Computed values

DFT-r2SCAN run on LaBiO3 (R3c) finished: static dielectric constant = 23
DFT-PBEsol run on AgCuAl2S2Te2 (C2) (remark: doubtful) finished: static dielectric constant = 11
r²SCAN+D3(BJ)-ATM run on Na2SnTeO6 (R3), +2% [0001] uniaxial strain finished: static dielectric constant = 7
DFT (LDA) run on barium sulphate (Pnma) finished: static dielectric constant = 12 [experimental value: static permittivity 7.7 (barite, single crystal, principal axis 3)]